DFT results

Within r²SCAN, Hg2CdS2Se [Cmc2_1] (at a pressure of 3 GPa) is found to have a volume of 25.8 Å³/atom.
Within r2SCAN with HSE06 band edges, Y substituting for Ca in calcium nickel oxide (Ca4NiO6) [R-3c] (18e Wyckoff site, (x, y, z) = (0.37, 0, 0.25)) (remark: further charges may be stable) is found to have a ZPL position for hole capture by a center of charge 0 of 2.12 eV, a relaxation energy for hole capture in charge state 0 of 0.72 eV, a ⟨ħω⟩ (h⁺ capture, initial q = 0) of 55 meV, a lower bound on the electron–phonon coupling strength (Huang–Rhys S) for hole capture at defect charge 0 of 13.2, a classical barrier for nonradiative hole capture in charge state 0 of 0.68 eV and an emission maximum assuming radiative hole capture by a center of charge 0 of 1.40 eV.
C7H6AgNO2 [Pna2_1] was studied in r2SCAN+rVV10, where its interlayer spacing in the crystal equals 11.83 Å and its shortest interatomic distance between layers equals 2.36 Å.
barium lutetium oxide (BaLu2O4) [Cmcm] was studied in r²SCAN (remark: without LO-TO splitting), where its highest optical phonon frequency at Γ equals 599 cm^-1.
Within r²SCAN, silver cobalt chromium selenide (AgCoCr4Se8) [F-43m] is found to have a magnetic moment at the Ag site of -0.04 Bohr magnetons, a magnetic moment at the Co site of -2.34 Bohr magnetons and a magnetic moment at the Cr site of 2.87 Bohr magnetons.
Within r2SCAN+rVV10, C11H14AuCl4NOS [P-1] is found to have an E_hull of 180 meV per atom, a cohesive energy of 4.39 eV atom⁻¹, a volumetric mass density of 2.36 g/cm³ and an energy of formation including the spin-orbit interaction of -0.229 eV atom⁻¹.
glassy As33Ge5Si16Te46 was studied in a learned potential, where its specific mass equals 4.741 g/cm³, its number density equals 31.187 atoms/nm³ and its average coordination number equals 2.786.
glassy Ge29Si9Sn12Te50 was studied in r2SCAN+rVV10 (remark: a learned potential made the glass), where its specific mass equals 5.36 g/cm³.
Within r²SCAN, FePt2 [Cmcm] is found to have a net magnetization of 1.34 Bohr magnetons per atom.
Within r2SCAN+rVV10 with HSE06 band edges, Cl substituting for S in PtP2S6 [C2] (crystallographic site 4c, frac. coords. [0.24, -0.0, 0.76]) is found to have a (+1/0) thermodynamic transition level above the valence band edge of 0.74 eV, a donor ionization energy (+1/0) of 1.17 eV, an acceptor ionization energy (0/−1) of 1.73 eV and a (0/−1) thermodynamic transition level below the conduction band edge of 0.18 eV.
cesium copper telluride (CsCuTe3) [C2/c] was studied in HSE, where its volume equals 38.1 Å³/atom.
Within PBE0, MgHgZn2Te4 [P3m1] is found to have a lowest ω_opt(Γ) (< 0 if imaginary) of 25.87 cm^-1.